We ran r²SCAN+rVV10 on double perovskite Cs2NaYbCl6 and found that its energy above the convex hull is 0.0 meV per atom, its cohesive energy of the solid is 3.71 eV/atom, its density is 3.79 g/cm^3 and its formation energy with SOC is -2.443 eV/atom.

We ran LDA on SnGe2Si5 (space group P3m1, trigonal) and found that its density of states N(E) averaged over approximately EF ± 0.4 eV is 0.129 states/eV per atom.

When CaCo2AsP (space group I4mm, tetragonal) is calculated with HSE06, the maximum magnitude of the atomic-sphere moment μ(Co) is 1.24 μ_B.

We ran r2SCAN on LiNb2B6 (space group P6/mmm, hexagonal) and found that its N_4d(EF) of Nb in states/(eV·Nb atom) is 0.57 and its N_2p(EF) of B in states/(eV·B atom) is 0.12.